Computed values

ZrNi2Zn in Fm-3m was studied in r²SCAN, where its real part of the dielectric constant at a wavelength of 633 nm equals 6.2 and its imaginary dielectric function ε_2(633 nm) equals 18.
K3Hg2 in Immm was studied in r²SCAN, where its real part of the dielectric constant at a wavelength of 633 nm equals -5.6 and its imaginary dielectric function ε_2(633 nm) equals 2.0.
YRuAl4 in Pmma was studied in r²SCAN, where its real part of the dielectric constant at a wavelength of 633 nm equals 1.6 and its imaginary dielectric function ε_2(633 nm) equals 25.
Hf2Ni9Sn in P4/mmm was studied in r²SCAN, where its real part of the dielectric constant at a wavelength of 633 nm equals -6.9 and its imaginary dielectric function ε_2(633 nm) equals 33.
Within r²SCAN, Ni4GaSn in Pmc21 is found to have a real part of the dielectric constant at a wavelength of 633 nm of -5.9 and an imaginary dielectric function ε_2(633 nm) of 15.
Within r²SCAN, Y3CoC4 in P-1 is found to have a real part of the dielectric constant at a wavelength of 633 nm of -2.3 and an imaginary dielectric function ε_2(633 nm) of 13.
La2Zn5Si3 in P4mm was studied in r²SCAN, where its real part of the dielectric constant at a wavelength of 633 nm equals 4.5 and its imaginary dielectric function ε_2(633 nm) equals 25.
Ca3Ni2Al7 in R-3m was studied in r²SCAN, where its real part of the dielectric constant at a wavelength of 633 nm equals -2.2 and its imaginary dielectric function ε_2(633 nm) equals 14.